Calculated properties

With DFT-r2SCAN, we obtain for Cs2BaZn3F12 (R-3m) a states at the Fermi level per eV per atom of its element (Ba 5d) of 0.008, a states at the Fermi level per eV per atom of its element (Zn 3d) of 0.41 and a states at the Fermi level per eV per atom of its element (F 2p) of 0.24.
With r²SCAN+U, we obtain for BaNd2CoO5 (013) (Immm) (outermost layer O, subsurface O and Nd and, on the other side, outermost layer CoO, subsurface O) a mean surface energy of 0.92 J/m² and a mean tensile surface stress averaged over directions of 2.1 N/m.
With DD-r²SCANH, we obtain for Na3Ba3Sb2Bi (P-62m) (+1.2% shear strain between [11-20] and [0001]) a calculated band gap of 1.50 eV.
With DFT-r2SCAN, we obtain for Mg5CdO6 (C2/m) a formation energy of -2.63 eV per atom.
With DFT-PBEsol, we obtain for TlVF6 (R-3) a lowest optical phonon at the zone centre (negative if imaginary) of 46.92 cm⁻¹.
Calculations on LaCuSi (P63/mmc) with DFT-r2SCAN yield a reflectance (450 nm) of 41 %, a reflectance (550 nm) of 40 %, a reflectance (633 nm) of 44 % and a reflectance (650 nm) of 44 %.
With DFT-PBEsol, we obtain for In5As4Sb (R-3m) a volume of 23.6 Å³ per atom.
With r²SCAN+U+rVV10, we obtain for RbYNiCl6 (P312) a mean electron effective mass of 26.00 electron masses.
With DFT-r2SCAN, we obtain for Y4In2O (P21/m) a resistivity times mean free path along worst axis of 92.4 ×10⁻¹⁶ Ω m² and a spin polarisation of current of 5 %.
With r²SCAN with HSE06 band edges, we obtain for Sn on In's site in AgIn(SO4)2 (C2/m) (in the growth that favours it most) a formation energy with Fermi level in mid gap of 0.63 eV.
Calculations on the point defect V_O in Ba7Zr(BO3)6 (R-3) (site 18f at 0.04 0.87 0.17) with r²SCAN with HSE06 band edges yield a zero phonon line (electron capture at charge +2) of 2.90 eV, a relaxation energy (electron capture at charge +2) of 1.87 eV, a mean phonon energy (electron capture at charge +2) of 46 meV, a lower bound on the Huang Rhys factor (electron capture at charge +2) of 40.6, a classical barrier to nonradiative capture (electron capture at charge +2) of 0.14 eV and an emission peak if radiative (electron capture at charge +2) of 1.03 eV.
Calculations on V2Te3 (C2/m) with r²SCAN+rVV10 yield a bulk over shear modulus of 1.75, a longitudinal sound speed of 2.90 km/s, a transverse sound speed of 1.65 km/s, a mean sound speed of 1.83 km/s, a Debye temperature of 185 K and a minimum lattice thermal conductivity of 0.39 W/(m K).